## Al1 Cd1 Lu1 Se3 Te1 in P1, triclinic
DFT (PBEsol) results
frequency of the lowest Γ-point optical mode (negative values denote imaginary frequencies): 41.52 cm^-1
mean clamped-ion dielectric constant: 6.733
orientationally averaged refractive index in the long-wavelength limit: 2.595

## Bi1 Mg2 P3 Si2 in C2, monoclinic
r²SCAN+D4 results
frequency of the lowest Γ-point optical mode (negative values denote imaginary frequencies): 84.39 cm^-1

## Cd1 Te3 Zn2 in P3m1, trigonal
DFT (PBEsol) results
frequency of the lowest Γ-point optical mode (negative values denote imaginary frequencies): 21.71 cm^-1
directionally averaged lattice thermal conductivity κL at room temperature: 4.726 W m-1 K-1
phonon thermal conductivity κph in the plane normal to c at room temperature: 5.181 W m-1 K-1
isotropic average of the lattice thermal conductivity tensor at room temperature in the absence of isotopic disorder: 4.840 W m-1 K-1

## Al2 In2 N7 Sc3 in R-3m, rhombohedral, +2% biaxial strain in the (0001) plane
r2SCAN meta-GGA results
frequency of the lowest Γ-point optical mode (negative values denote imaginary frequencies): 73.46 cm^-1

## infinite-layer SrCuO2, +2.25% shear strain between [110] and [001]
DFT (PBEsol) results
frequency of the lowest Γ-point optical mode (negative values denote imaginary frequencies): 145.4 cm^-1

## Hf1 P2 S2 Zr1 in Imm2, orthorhombic, on the lattice of HfZrAs2S2
r2SCAN meta-GGA results
frequency of the lowest Γ-point optical mode (negative values denote imaginary frequencies): 94.33 cm^-1

## Al2 Ga2 S3 Se2 Te1 in P1, triclinic
r2SCAN meta-GGA results
frequency of the lowest Γ-point optical mode (negative values denote imaginary frequencies): 61.77 cm^-1

## Al2 Sb4 Sn1 Zn1 in I-42m, tetragonal
HSE06 hybrid DFT results
frequency of the lowest Γ-point optical mode (negative values denote imaginary frequencies): 60.23 cm^-1